Compound & Symmetry & Method & Remark & Result \\
\hline
NaLiTe2 & Pmma & r2SCAN+rVV10 & - & unit cell volume 230.0 Å³; number of formula units Z 2; volume per atom 28.75 Å³ \\
KIrSe2 & P63/mmc & DFT (PBE) & - & unit cell volume (Z = 2) 188.3 Å³ \\
Mg5Rh2Pt4Tl & P4/mmm & DFT (PBEsol) & - & unit cell volume (Z = 1) 186.2 Å³; volume per atom 15.52 Å³ \\
Ti2Pd3 & C2/m & PET-OMat-S (machine-learned potential) & - & volume of the conventional unit cell (Z = 2) 155.8 Å³ \\
La4YON4 & I4/m & r2SCAN+rVV10 & - & unit-cell volume (20 atoms) 347.6 Å³ \\
AuIn & Pm-3m & DFT (PBEsol) & - & volume of the conventional unit cell 40.01 Å³; number of atoms in the cell 2; volume per atom 20.01 Å³ \\
LiLaPd & P-62m & PET-OMat-S (machine-learned potential) & - & volume of the unit cell 204.2 Å³; number of atoms in the cell 9 \\
TaTe4 & P4/mcc & HSE06 hybrid DFT & - & unit cell volume (Z = 2) 295.2 Å³ \\
ordered Cs0.5Rb0.5BaI3 & Pmn21 & DFT (PBEsol) & - & volume of the conventional unit cell 934.0 Å³; number of atoms in the cell 20 \\
GdAgW2O8 & C2/m & PBE+U & - & unit cell volume 653.3 Å³; number of atoms in the cell 48 \\
Sc4CSe2S & I-4m2 & PET-OMat-S (machine-learned potential) & - & unit cell volume (Z = 2) 290.8 Å³; volume per atom 18.17 Å³ \\
C3Si5 & P3m1 & r2SCAN meta-GGA & - & unit cell volume 97.57 Å³; number of atoms in the cell 8 \\
Hg3Mg5S7Se & P3m1 & DFT (PBEsol) & - & conventional cell volume 385.3 Å³; number of formula units Z 1 \\
BaPbTi2O6 & R3m & r2SCAN meta-GGA & - & unit-cell volume (hexagonal axes) 383.4 Å³; number of atoms in the cell 30 \\
YPt2B2C & I4/mmm & HSE06 hybrid DFT & - & unit cell volume 152.9 Å³; number of formula units Z 2; volume per atom 12.74 Å³ \\
pyrope (Mg3Al2Si3O12) & - & r2SCAN meta-GGA & - & volume of the unit cell 1501 Å³; number of formula units Z 8 \\
La2Fe2O3S2 & I4/mmm & r2SCAN meta-GGA & - & unit cell volume (Z = 2) 292.2 Å³ \\
TiCoRhAl & I-4m2 & HSE06 hybrid DFT & - & cell volume V (Z = 2) 107.5 Å³ \\
CdMoSbO6 & P42nm & r2SCAN+U & - & volume of the conventional unit cell 218.7 Å³; number of atoms in the cell 18; volume per atom 12.15 Å³ \\
Ba2CuTeO6 & C2/m & r2SCAN meta-GGA & - & cell volume (40 atoms) 568.4 Å³; volume per atom 14.21 Å³ \\
L12 Ni3Al & - & HSE06 hybrid DFT & - & cell volume 44.44 Å³; number of atoms in the cell 4 \\
W5Mo & Cmmm & DFT (PBE) & - & volume of the conventional unit cell (Z = 2) 193.0 Å³ \\
Pd6CuNiZn4 & I4/mmm & HSE06 hybrid DFT & doubtful: a missing or small moment may come from starting with too little spin, or none & unit cell volume (Z = 2) 330.7 Å³ \\
SrPtIn6 & P-6m2 & r2SCAN+rVV10 & - & volume of the conventional unit cell (Z = 1) 219.5 Å³ \\
KScPo2 & P63/mmc & PET-MAD-S 1.6 (machine-learned potential) & - & volume of the unit cell (8 atoms) 277.4 Å³; volume per atom 34.68 Å³ \\
InGaN2 & R3m & GFN1-xTB (tight binding) & - & unit cell volume (hexagonal axes) 179.3 Å³; number of formula units Z 3 \\
PtAg3Cu4 & Pmm2 & r2SCAN meta-GGA & - & volume of the conventional unit cell (8 atoms) 113.5 Å³ \\
α-cristobalite SiO2 & - & rigid-ion Morse (force field) & - & conventional cell volume 159.4 Å³; number of formula units Z 4; volume per atom 13.28 Å³ \\
SrZnOSe & P63mc & r2SCAN meta-GGA & - & cell volume V (Z = 2) 165.3 Å³ \\
YTaO4 & C2/m & DFT (PBEsol) & - & cell volume V 362.7 Å³; number of formula units Z 4 \\
PdV2Se6 & C2/m & r2SCAN+rVV10 & - & conventional cell volume 365.0 Å³; number of atoms in the cell 18 \\
KLiZnTe2 & I-4m2 & r2SCAN meta-GGA & - & cell volume V 287.0 Å³; number of formula units Z 2 \\